When orthorhombic Au7Pd2In2 (Immm) is calculated with r2SCAN, the volume of the conventional unit cell is 404.3 Å³ and the number of atoms in the cell is 22.
When rhombohedral Mg2Pb3 (R-3m) is calculated with r2SCAN, the unit cell volume (hexagonal axes) is 410.0 Å³, the number of atoms in the cell is 15 and the volume per atom is 27.33 Å³.
When tetragonal PbO is calculated with rev-vdW-DF2, the unit cell volume is 81.93 Å³ and the number of atoms in the cell is 4.
We ran r2SCAN on Ti4C3N (Pm-3m) and found that its unit-cell volume (Z = 1) is 79.60 Å³.